Zn$_2$CdS$_3$ (Imm2) | PET-OMat-S+D3(BJ) (machine-learned potential) | cell volume V 254.3 Å³ | number of atoms in the cell 12
SiS2 (P4/nmm) | r²SCAN | unit cell volume 669.6 Å³ | number of atoms in the cell 24
CuNaS (P6$_3$/mmc) | r²SCAN | conventional cell volume 106.1 Å³ | number of atoms in the cell 6
PoSe$_2$ (C2/m) | r²SCAN+D3(BJ) | cell volume (Z = 4) 353.7 Å³
AlW$_2$Nb$_3$ (P4/mmm) | GGA-PBEsol | volume of the unit cell 99.04 Å³ | number of atoms in the cell 6 | volume per atom 16.51 Å³
Al2PAs (Pmn21) | r²SCAN | conventional cell volume 173.1 Å³ | number of formula units Z 2
Mo$_2$PtSe$_2$Te$_4$ (P$\bar{6}$m2) | r²SCAN+rVV10 | unit cell volume (Z = 1) 228.4 Å³
Pd$_2$NaCs$_3$H$_4$ (Amm2) | vdW-DF3-opt1 | conventional cell volume 470.4 Å³ | number of formula units Z 2 | volume per atom 23.52 Å³
Al$_2$Ga$_2$CdMgO$_8$ (Imm2) | r²SCAN | unit cell volume 293.8 Å³ | number of formula units Z 2
Be$_3$ZnO$_4$ (I$\bar{4}$2m) | r²SCAN | volume of the conventional unit cell (16 atoms) 127.4 Å³
LaGe$_5$ (Immm) | vdW-DF3-opt1 | unit cell volume (12 atoms) 246.8 Å³
B$_{12}$AsP (R3m) | GGA-PBEsol | unit cell volume (hexagonal axes, 42 atoms) 375.1 Å³
RhCsSe$_2$ (R$\bar{3}$m) | LDA | unit cell volume (hexagonal axes) 290.2 Å³ | number of formula units Z 3
AlNb$_3$ (P4/mmm) | GGA-PBEsol | unit cell volume (Z = 1) 68.13 Å³
TiZr$_2$NbN$_2$ (Amm2) | PET-OMat-S (machine-learned potential) | unit cell volume 176.1 Å³ | number of atoms in the cell 12 | volume per atom 14.67 Å³
AuAgY$_2$Te (P$\bar{6}$m2) | GGA-PBEsol | conventional cell volume (Z = 1) 127.9 Å³